crystal & symmetry & theory & net magnetization [μB per atom] \\
\hline
NbLi$_{7}$O$_{6}$ & P1, triclinic & HSE06 & 0.00 \\